DFT results

formula	space group	theory	largest atomic moment [μB]	magnetisation [T]	lead of parallel spins over the best other order [meV per magnetic atom]
Na3Co5O10	#8	r²SCAN+U	1.05	0.00	-22